compound & space group & theory & result \\
\hline
β-Sr$_{2}$GeN$_{2}$ & - & PET-OMAD-S (machine-learned potential) & cell volume V 730.5 Å³; number of atoms in the cell 40; volume per atom 18.26 Å³ \\
ZnSc$_{3}$N & Imma & r²SCAN & unit cell volume 334.8 Å³; number of atoms in the cell 20; volume per atom 16.74 Å³ \\
ordered Hf$_{0.25}$Zr$_{0.75}$C & C2/m & RPBE & unit cell volume (16 atoms) 210.1 Å³ \\
PtTe2 & P-3m1 & vdW-DF-cx & unit cell volume 75.54 Å³; number of formula units Z 1; volume per atom 25.18 Å³ \\
ordered Hf$_{0.25}$Zr$_{0.75}$SeH$_{2}$ & R3m & HSE & unit-cell volume (hexagonal axes, 48 atoms) 581.1 Å³ \\
neptunium tetrafluoride & I422 & r²SCAN & cell volume V (10 atoms) 138.4 Å³ \\
phi-In$_{2}$Ag & - & HSE & volume of the conventional unit cell 272.1 Å³; number of formula units Z 4 \\
TiAgZn & P-6m2 & GGA-PBEsol & unit cell volume (Z = 1) 46.37 Å³ \\
LiSbTe2 & Pnnm & MACE-MPA-0 (machine-learned potential) & volume of the conventional unit cell 233.2 Å³; number of atoms in the cell 8 \\
Ga$_{2}$InAs$_{2}$Sb & Imm2 & r²SCAN & cell volume 318.3 Å³; number of atoms in the cell 12 \\
Ga$_{2}$Ru & Fddd & rev-vdW-DF2 & unit-cell volume (Z = 8) 342.0 Å³; volume per atom 14.25 Å³ \\
Ta3WVC5 & R3m & GGA-PBE & cell volume V (hexagonal axes, 30 atoms) 320.0 Å³ \\
ZnCuCd$_{2}$O$_{4}$ & P$\bar{4}$2m & LDA+U & cell volume V (Z = 1) 99.42 Å³ \\
Ca19In8N7 & Fm-3m & r²SCAN & unit cell volume (136 atoms) 3161 Å³ \\
gallium(II) selenide & C2/m & r2SCAN+rVV10 & volume of the unit cell (24 atoms) 592.6 Å³ \\
Ga2Al2As3Sb & Cmm2 & GGA-PBEsol & unit cell volume 388.6 Å³; number of formula units Z 2 \\
Rh$_{2}$ScCa & P4/mmm & PET-OMat-S (machine-learned potential) & unit cell volume 73.71 Å³; number of formula units Z 1 \\
ordered Pb$_{2}$SnTe$_{1.5}$Se$_{1.5}$ & C2/m & r²SCAN & conventional cell volume 751.3 Å³; number of atoms in the cell 24 \\
1T-TiSe2 & P-3m1 & r2SCAN+rVV10 & volume of the conventional unit cell 66.15 Å³; number of formula units Z 1; volume per atom 22.05 Å³ \\
Mg2BeN2 & Ibam & HSE & volume of the conventional unit cell 181.6 Å³; number of atoms in the cell 20 \\
fluorite-type purple gold & - & DFT-LDA & unit cell volume (Z = 4) 211.8 Å³ \\
xenotime-type scandium arsenate & - & r²SCAN & unit cell volume (Z = 4) 276.7 Å³ \\
CsCl-type VMn & - & MACE-MPA-0 (machine-learned potential) & unit cell volume (2 atoms) 23.77 Å³ \\
SnCa$_{5}$GeTe$_{3}$ & Amm2 & r²SCAN & conventional cell volume 612.8 Å³; number of atoms in the cell 20 \\